Calculated properties

1. Mn₆FePt (P4/mmm): DFT (r2SCAN) states at Fermi level with spin-orbit coupling 0.52 per eV per atom, cohesive energy with spin-orbit coupling 3.83 eV/atom
2. La₄SbTe₃ (Cmmm): r2SCAN+rVV10 states at Fermi level with spin-orbit coupling 0.54 per eV per atom
3. Hf2VB2 (P4/mbm): DFT (r2SCAN) states at Fermi level with spin-orbit coupling 0.33 per eV per atom, cohesive energy with spin-orbit coupling 6.49 eV/atom
4. HfIr₄Zn₂Ga (P4/mmm): DFT (r2SCAN) states at Fermi level with spin-orbit coupling 0.17 per eV per atom
5. Ba₂PdPaS₅ (Cmc2₁): r2SCAN+rVV10 states at Fermi level with spin-orbit coupling 0.26 per eV per atom
6. TiTaCo₂ (Fm3̄m): DFT (r2SCAN) states at Fermi level with spin-orbit coupling 0.88 per eV per atom, cohesive energy with spin-orbit coupling 5.65 eV/atom
7. CoPtGe₂ (Pmc2₁): DFT (r2SCAN) states at Fermi level with spin-orbit coupling 0.17 per eV per atom
8. Co2Ni3Pt2 (C2/m): DFT (r2SCAN) states at Fermi level with spin-orbit coupling 0.80 per eV per atom, cohesive energy with spin-orbit coupling 4.84 eV/atom
9. ordered YTe₀.₅S₀.₅ (R3m): r2SCAN+rVV10 states at Fermi level with spin-orbit coupling 0.08 per eV per atom
10. MgHfIrPt (F4̄3m): DFT (r2SCAN) states at Fermi level with spin-orbit coupling 0.47 per eV per atom, cohesive energy with spin-orbit coupling 5.74 eV/atom
11. AgAu₅Sb (P4/mmm): DFT (r2SCAN) states at Fermi level with spin-orbit coupling 0.40 per eV per atom
12. MoPd₉Au₂ (P4/mmm): DFT (r2SCAN) states at Fermi level with spin-orbit coupling 0.94 per eV per atom
13. Ac₄BCl₅ (Immm): r2SCAN+rVV10 states at Fermi level with spin-orbit coupling 0.41 per eV per atom
14. CaAu2SnGe (P4/nmm): DFT (r2SCAN) states at Fermi level with spin-orbit coupling 0.35 per eV per atom
15. Y₃Mg₂Au₃Cd (Amm2): DFT (r2SCAN) states at Fermi level with spin-orbit coupling 0.65 per eV per atom
16. Cu₂Ag₃Au₂ (Cmmm): DFT (r2SCAN) states at Fermi level with spin-orbit coupling 0.27 per eV per atom
17. Rb₄PaNp₃Te₈ (R3̄m): r2SCAN+rVV10 states at Fermi level with spin-orbit coupling 0.38 per eV per atom
18. MgMn₃Pt₁₂ (P4/mmm): DFT (r2SCAN) states at Fermi level with spin-orbit coupling 0.77 per eV per atom, cohesive energy with spin-orbit coupling 5.09 eV/atom
19. Y4RuIr (C2/c): DFT (r2SCAN) states at Fermi level with spin-orbit coupling 0.63 per eV per atom, cohesive energy with spin-orbit coupling 5.34 eV/atom
20. Ti₁₀MnSb₅ (I422): DFT (r2SCAN) states at Fermi level with spin-orbit coupling 0.72 per eV per atom
21. La₃Ni₃Ir (Cmcm): DFT (r2SCAN) states at Fermi level with spin-orbit coupling 0.72 per eV per atom, cohesive energy with spin-orbit coupling 4.91 eV/atom
22. TaNbWMo (F4̄3m): DFT (r2SCAN) states at Fermi level with spin-orbit coupling 0.60 per eV per atom